{"formula": "AgAu2Sn", "sg": "#160", "xc": "SevenNet-0 (machine-learned potential)", "E_f [eV/atom]": 0.0}
{"formula": "Ga2Al2As2O9", "sg": "Pbam", "case": "at 300 K", "xc": "r²SCAN", "cutoff frequency for 50% of the phonon heat transport [cm-1]": 50, "cutoff frequency for 90% of the phonon heat transport [cm-1]": 349}
{"formula": "Ta6W", "sg": "#12", "xc": "r²SCAN", "remark": "metallic, and in good metals electrons carry most of the heat", "K/G": 2.97, "longitudinal wave velocity [km/s]": 4.27, "transverse wave speed c_T [km/s]": 2.06, "average sound velocity [km/s]": 2.32, "characteristic Debye temperature Θ [K]": 265, "minimum lattice thermal conductivity [W/(m K)]": 0.69}
{"formula": "YMg2Zn9", "sg": "R-3m", "xc": "r²SCAN", "σ_abs/V for a small spherical nanoparticle in water at λ = 400–700 nm [μm²/μm³]": 9.7, "σ_abs/V for a small spherical nanoparticle in water at λ = 700–1350 nm [μm²/μm³]": 3.6}
{"formula": "Ba2LuCmO6", "sg": "Fm-3m", "xc": "r²SCAN", "σ_abs/V for a small spherical nanoparticle in water at λ = 400–700 nm [μm²/μm³]": 8.3, "σ_abs/V for a small spherical nanoparticle in water at λ = 700–1350 nm [μm²/μm³]": 24}
{"formula": "interface between Ho2O3 and InP", "xc": "dielectric-dependent PBE0", "remark": "a learned potential made the glass; this method failed its lab check; 4f levels left out", "calculated electronic band gap of the insulating layer [eV]": 5.244}
{"formula": "NpPuN3", "sg": "C2/m", "xc": "r²SCAN", "neptunium 6d density of states at the Fermi energy per eV per neptunium atom": 0.092, "neptunium 5f density of states at the Fermi energy per eV per neptunium atom": 0.55, "plutonium 6d density of states at the Fermi energy per eV per plutonium atom": 0.094, "plutonium 5f density of states at the Fermi energy per eV per plutonium atom": 1.26, "nitrogen 2p density of states at the Fermi energy per eV per nitrogen atom": 0.034}
{"formula": "MgMn2O8P2", "sg": "#1", "xc": "r2SCAN+U", "calculated electronic band gap [eV]": 3.9}
{"formula": "CaLa3Se4", "sg": "#221", "xc": "r2SCAN+rVV10", "Im ε_inter at ħω = 3 eV": 1.0, "Im ε_inter at ħω = 5 eV": 8.1}
{"formula": "RbNd2CuS4", "sg": "Cmcm", "xc": "r²SCAN", "remark": "without LO-TO splitting", "highest optical phonon frequency at Γ [cm-1]": 321}
{"formula": "Nb2NiS5", "sg": "#12", "xc": "r²SCAN", "nickel 3d occupation number per atom": 8.7, "DOS-weighted average of E − E_F over occupied Ni 3d states [eV]": -1.82, "niobium 4d occupation number per atom": 4.0, "sulfur 3p occupation number per atom": 4.4, "DOS-weighted average of E − E_F over occupied S 3p states [eV]": -3.50}
{"formula": "Na3RhS6Ti2", "sg": "#12", "xc": "r²SCAN", "energy above hull (E_hull) [meV/atom]": 30, "E_coh per atom [eV/atom]": 4.33, "calculated density [g/cm^3]": 3.51}
{"formula": "CrCsO7P2", "sg": "#14", "case": "evaluated at temperature T = 600 K", "xc": "r2SCAN+U", "cutoff frequency for 50% of the phonon heat transport [cm-1]": 73, "cutoff frequency for 90% of the phonon heat transport [cm-1]": 477}
{"formula": "CeCr(BO3)2", "sg": "R-3", "xc": "r2SCAN+U", "single-axis rms displacement u_rms (Ce, 0 K) [Å]": 0.036, "single-axis rms displacement u_rms (Cr, 0 K) [Å]": 0.036, "single-axis rms displacement u_rms (B, 0 K) [Å]": 0.052, "single-axis rms displacement u_rms (O, 0 K) [Å]": 0.057}
{"formula": "MoNi3Zn2", "sg": "P4/mmm", "xc": "GGA-PBEsol", "minimum optical phonon frequency ω_min at the Γ point (imaginary modes negative) [cm-1]": 108.2}
{"formula": "CaCdS4Si", "sg": "#40", "xc": "r²SCAN", "clamped-ion dielectric permittivity ε(∞)": 5.15}